Calculated properties

Q: What does r2SCAN with HSE06 band edges give for the point defect Rh_Zr in t-ZrO₂ (remark: further charges may be stable)?
A: The zero phonon line (electron capture at charge 0) is 2.96 eV, the relaxation energy (electron capture at charge 0) is 0.86 eV, the mean phonon energy (electron capture at charge 0) is 77 meV, the lower bound on the Huang Rhys factor (electron capture at charge 0) is 11.2, the classical barrier to nonradiative capture (electron capture at charge 0) is 1.28 eV and the emission peak if radiative (electron capture at charge 0) is 2.10 eV.

Task: estimate the r²SCAN result for Pd7ZnP2 [I4/mmm].
Answer: interband ε2 (3 eV) 12 and interband ε2 (5 eV) 5.9